Formula & Space group & Method & Remark & Result \\
\hline
C$_8$H$_8$N$_2$O$_4$S$_2$ & P2$_1$/c & r²SCAN+rVV10 shifted to the HSE06 gap & - & n$_b$(589 nm) 1.60; RI at 589 nm (25° from the c axis) 1.73; refractive index for 589 nm light polarised at an angle of 39° to the a-axis 2.12 \\
Au$_2$SbV & P$\bar{1}$ & r²SCAN+rVV10 & - & formation enthalpy -0.07 eV/atom \\
AgB$_2$F$_8$ & C2/m & r²SCAN+rVV10 & - & magnetic moment 0.09 Bohr magnetons per atom \\
Ga$_8$In$_{14}$Se$_5$Te$_{73}$ glass & - & r²SCAN+rVV10 & a learned potential made the glass; its conductivities tend to be high & k$_{min}$(300 K) in the Cahill-Pohl model 0.25 W/mK; high-temperature k$_{min}$ from the Cahill model 0.26 W/mK; longitudinal elastic wave speed 2.36 km s⁻¹; transverse speed of sound 1.29 km s⁻¹ \\